HfSe (P-6m2); LAK; volume of the unit cell (2 atoms): 39.62 Å³